DFT results

We ran DFT (PBEsol) on La4Sc [I4/m] and found that its unit cell volume is 315.7 Å³ and its number of atoms in the cell is 10.
We ran r2SCAN meta-GGA on Sc3Si [Pnma] and found that its cell volume is 350.1 Å³, its number of atoms in the cell is 16 and its volume per atom is 21.88 Å³.
When KNb3O8 [Cmcm] is calculated with optB86b-vdW, the cell volume (48 atoms) is 725.8 Å³.
When Ca5Bi3O [I4/mcm] is calculated with HSE06 hybrid DFT, the conventional cell volume (36 atoms) is 1032 Å³.
When MgLaPtAu [R3m] is calculated with r2SCAN meta-GGA, the volume of the conventional unit cell (hexagonal axes, 12 atoms) is 269.0 Å³.
We ran DFT (PBEsol) on Ti5Ga [Cmmm] and found that its volume of the unit cell is 192.4 Å³ and its number of atoms in the cell is 12.
We ran DFT (PBE) on Ge2SiN4 [Cc] and found that its unit cell volume is 307.5 Å³ and its number of formula units Z is 4.
When Fe4GeTe [P-62m] is calculated with r2SCAN meta-GGA, the unit cell volume is 301.0 Å³, the number of atoms in the cell is 18 and the volume per atom is 16.72 Å³.